Simulation summary

Q: What does r²SCAN+rVV10 give for ReLi2Br6 [R-3]?
A: The sliding barrier ΔE_slide is 1.25 meV Å⁻².

Task: estimate the optB86b-vdW result for SnSe3 [P21/m].
Answer: sliding barrier ΔE_slide 28.27 meV Å⁻² and energy barrier for interlayer sliding at the more resistant gap if two exist 28.27 meV Å⁻²

Task: estimate the r²SCAN+D4 result for WS2 [P-62c].
Answer: sliding barrier ΔE_slide 0.12 meV Å⁻² and energy barrier for interlayer sliding at the more resistant gap if two exist 0.12 meV Å⁻²

Task: estimate the r²SCAN+rVV10 result for PtBa [R-3m].
Answer: sliding barrier ΔE_slide 0.36 meV Å⁻² and energy barrier for interlayer sliding at the more resistant gap if two exist 0.36 meV Å⁻²

Q: What does r²SCAN+rVV10 give for 1T-NiTe2?
A: The sliding barrier ΔE_slide is 7.70 meV Å⁻² and the energy barrier for interlayer sliding at the more resistant gap if two exist is 7.70 meV Å⁻².